First-principles data

According to r²SCAN+U, BaNiMo₂O₈ in R-3 (for T = 300 K) has a cutoff frequency for 50% of the phonon heat transport of 47 1/cm and a cutoff frequency for 90% of the phonon heat transport of 253 1/cm. According to r2SCAN, PbLa₃VO₈ in Cmcm (for T = 300 K) has a cutoff frequency for 50% of the phonon heat transport of 47 1/cm and a cutoff frequency for 90% of the phonon heat transport of 316 1/cm. According to r2SCAN, Lu(SeO3)Cl in Pnma (at 300 K) has a cutoff frequency for 50% of the phonon heat transport of 45 1/cm and a cutoff frequency for 90% of the phonon heat transport of 135 1/cm. According to r2SCAN, B20 FeGe in P213 (at 300 K) has a cutoff frequency for 50% of the phonon heat transport of 70 1/cm and a cutoff frequency for 90% of the phonon heat transport of 148 1/cm. According to r2SCAN, ordered Sr₀.₅Ca₁.₅Si in Pmc2₁ (for T = 600 K) has a cutoff frequency for 50% of the phonon heat transport of 49 1/cm and a cutoff frequency for 90% of the phonon heat transport of 179 1/cm. At the r2SCAN level, Li₂SrSnS₄ in I-42m (for T = 300 K) shows a cutoff frequency for 50% of the phonon heat transport of 57 1/cm and a cutoff frequency for 90% of the phonon heat transport of 157 1/cm. According to r²SCAN+U, Ba₂CaCr₂O₆ in I4/mmm (for T = 300 K) has a cutoff frequency for 50% of the phonon heat transport of 70 1/cm and a cutoff frequency for 90% of the phonon heat transport of 269 1/cm. According to r²SCAN+U, MgNi4O8 in R-3m (at 600 K) has a cutoff frequency for 50% of the phonon heat transport of 103 1/cm and a cutoff frequency for 90% of the phonon heat transport of 270 1/cm. According to r2SCAN, ordered ZnSe₀.₇₅S₀.₂₅ in R3m (for T = 300 K) has a cutoff frequency for 50% of the phonon heat transport of 41 1/cm and a cutoff frequency for 90% of the phonon heat transport of 90 1/cm. According to r2SCAN, LiNb₃O₈ (lithium triniobate) in P2₁/c (for T = 300 K) has a cutoff frequency for 50% of the phonon heat transport of 57 1/cm and a cutoff frequency for 90% of the phonon heat transport of 145 1/cm. At the r²SCAN+rVV10 level, TlTmSe₂ in R-3m (for T = 600 K) shows a cutoff frequency for 50% of the phonon heat transport of 37 1/cm and a cutoff frequency for 90% of the phonon heat transport of 144 1/cm. At the r2SCAN level, Bi₃O₄Cl in C2/c (for T = 300 K) shows a cutoff frequency for 50% of the phonon heat transport of 39 1/cm and a cutoff frequency for 90% of the phonon heat transport of 271 1/cm.